Calculated properties

At the HSE06 + SOC level, p-type carriers in SrHfSi3O9 [P-6c2] shows a highest power factor over relaxation time (300 K) of 13 ×10¹⁰ W/(m K² s), a highest power factor over relaxation time (600 K) of 24 ×10¹⁰ W/(m K² s) and a highest power factor over relaxation time (900 K) of 28 ×10¹⁰ W/(m K² s).
According to HSE06, the Si_Sb–Si_Sb center in zinc-blende gallium(III) antimonide has a binding energy (positive if they attract) (Fermi level at the valence band's top) of -0.25 eV, a binding energy (positive if they attract) (Fermi level at mid-gap) of -0.25 eV, a binding energy (positive if they attract) (Fermi level at the conduction band's bottom) of -0.25 eV and a binding energy (positive if they attract) (between neutral defects) of -0.25 eV.
At the r2SCAN level, TiV2 [P63/mmc] shows a volume of 14.9 Å³/atom.
At the r2SCAN+rVV10 level, RbSrZnCl5 [C2/c] shows an energy above hull of 56 meV/atom, a cohesive energy of 3.56 eV/atom and a density of 2.75 g/cm³.
According to r2SCAN, the (110) surface of Co2MnAl [Fm-3m] has a work function of 4.73 eV.
At the HSE06 level, Cs3NdTm2Se6 [C2/m] (remark: 4f levels left out) shows a calculated least direct gap of 3.02 eV.
At the r2SCAN level, V2Mn [I4/mmm] shows a resistivity times mean free path along worst axis of 16.8 ×10⁻¹⁶ Ω m².
According to GW (G0W0@r2SCAN), BaCa(CO3)2 [P321] has a calculated band gap of 7.75 eV.